Simulation summary

NaPt2Se3 in R-3m by r2SCAN+D3(BJ) → formation enthalpy -0.65 eV/atom
Rb2AgSbS4 in P21/c by r2SCAN+rVV10 shifted to the HSE06 gap → principal refractive index at 589 nm (axis inclined 12° to c) 2.24, refractive index along the b axis at 589 nm 2.31, refractive index at 589 nm for light polarized at 49° to a 2.37